First-principles data

Within rev-vdW-DF2, Ta2MoSe3Te3 [No. 156] is found to have a conventional cell volume of 215.0 Å³ and a number of formula units Z of 1.
GaBiSb2S6 [No. 160] was studied in DFT (LDA), where its conventional cell volume (hexagonal axes, Z = 3) equals 654.8 Å³ and its volume per atom equals 21.83 Å³.
Within PET-OMAD-S (machine-learned potential), Ga2TeS [No. 166] is found to have a volume of the unit cell (hexagonal axes) of 251.5 Å³ and a number of formula units Z of 3.
Fe2VTi [No. 123] was studied in DFT-PBEsol, where its unit cell volume (Z = 1) equals 47.52 Å³ and its volume per atom equals 11.88 Å³.